[r²SCAN+rVV10] LiBaUN3 (Cmcm): cell volume = 357.1 Å³, number of atoms in the cell = 24, volume per atom = 14.88 Å³